When Cu$_2$BaSiTe$_3$Se (space group Cm, no. 8) is calculated with LDA (remark: doubtful: it includes the strain energy of another functional's geometry), the ΔE$_f$ is -0.48 eV/atom.
When HgPbBaO$_2$I$_2$ (space group Cm, no. 8) is calculated with PBEsol (remark: without LO-TO splitting), the ω$_{max}$(Γ) is 532 cm^-1.
We ran Boltzmann equation in r2SCAN on antiperovskite BiCa$_3$N (space group Pm$\bar{3}$m, no. 221) and found that its coherence fraction κ$_C$/(κ$_P$ + κ$_C$) at 300 K from r2SCAN BTE calculations is 5.38 %, its κ$_L$ anisotropy (max/min) at 300 K from the r²SCAN phonon BTE is 1.00, its r2SCAN BTE phonon thermal conductivity κ$_{ph}$ in the direction of poorest heat conduction at 300 K is 5.12 W/(m K), its mean phonon Γ/ω at 300 K (r2SCAN BTE) is 2.06 % and its average lattice thermal conductivity at 300 K from the Boltzmann transport equation with r2SCAN is 5.12 W/(m K).
When CaBa$_4$O$_5$ (space group I4/m, no. 87) is calculated with PBEsol, the ⟨ε$_∞$⟩ is 4.280, the zero-frequency electronic refractive index (directional average) is 2.069 and the birefringence Δn (n$_e$ − n$_o$) is 0.004.